HSE06 with spin–orbit coupling predicts that Al0.1875Ga0.8125As/Ge on Ge(110) has a barrier height for holes going from Al0.1875Ga0.8125As to Ge of -0.720 eV, a computed band gap E_g of Al0.1875Ga0.8125As of 1.536 eV and a computed band gap E_g of Ge of 0.716 eV.

r2SCAN gives Hf8Ni3Ag (P4/mmm) a magnetic moment per atom of 0.00 μB per atom.

r2SCAN gives monoclinic PbGe4O9 (C2) (remark: doubtful) a directional harmonic mean hole mass ⟨1/m_h*⟩⁻¹ of 2.991 m_e.

r2SCAN+rVV10 gives orthorhombic GaSr2N (Pnma) an electric field gradient (EFG) V_zz at gallium nuclei of -13.2 ×10²¹ V/m², a η of the EFG at Ga of 0.29, a magnitude of C_Q(Ga) of 54.8 MHz, a max. NQR freq. (Ga) of 27.8 MHz, an electric field gradient (EFG) V_zz at nitrogen nuclei of 2.18 ×10²¹ V/m² and a η of the EFG at N of 0.31.